Computed values

| Compound | Space group | Functional | Result |
|---|---|---|---|
| MgPd2 | No. 62 | phonons alone in r2SCAN, at 300 K | electron mean free path λ at 300 K (r2SCAN, with any SOC correction) 39.0 nm; phonon-limited electrical resistivity at 300 K 4.90 μΩ cm |
| Ti2PbSi3 | No. 59 | the Boltzmann equation for a metal (on r2SCAN's electron-phonon coupling, with PBEsol's spin-orbit correction) | electron mean free path λ at 300 K (r2SCAN, with any SOC correction) 4.4 nm; r2SCAN electron-phonon resistivity at 300 K, SOC-corrected where applicable 71.55 μΩ cm; ρ(300 K) for 8 nm × 8 nm wire (r2SCAN, SOC-corrected where applicable) 79.8 μΩ cm; electron transport relaxation time τtr at 300 K (Drude model, r2SCAN, incl. any SOC correction) 11.9 fs; electrical resistivity anisotropy ratio (max/min) 2.64; phonon-limited electrical resistivity at 300 K in the lowest-resistivity direction 53.44 μΩ cm |
| TaSe | No. 166 | the Boltzmann equation for a metal (on r2SCAN's electron-phonon coupling, with PBEsol's spin-orbit correction) | electron mean free path λ at 300 K (r2SCAN, with any SOC correction) 5.4 nm; r2SCAN electron-phonon resistivity at 300 K, SOC-corrected where applicable 201.06 μΩ cm; ρ(300 K) for 8 nm × 8 nm wire (r2SCAN, SOC-corrected where applicable) 186.2 μΩ cm; electron transport relaxation time τtr at 300 K (Drude model, r2SCAN, incl. any SOC correction) 9.5 fs; ρ_max/ρ_min over directions (r2SCAN, SOC-corrected where applicable) 20.45; electrical resistivity due to phonon scattering at 300 K in the direction of highest conductivity (r²SCAN plus any spin-orbit coupling correction) 137.32 μΩ cm |
| TaMo | No. 65 | the Boltzmann equation for a metal (on r2SCAN's electron-phonon coupling, with PBEsol's spin-orbit correction) | electron mean free path λ at 300 K (r2SCAN, with any SOC correction) 10.4 nm; r2SCAN electron-phonon resistivity at 300 K, SOC-corrected where applicable 7.29 μΩ cm; ρ(300 K) for 8 nm × 8 nm wire (r2SCAN, SOC-corrected where applicable) 13.1 μΩ cm; Drude relaxation time at 300 K 11.2 fs; ρ_max/ρ_min over directions (r2SCAN, SOC-corrected where applicable) 1.14; electrical resistivity due to phonon scattering at 300 K in the direction of highest conductivity (r²SCAN plus any spin-orbit coupling correction) 6.78 μΩ cm |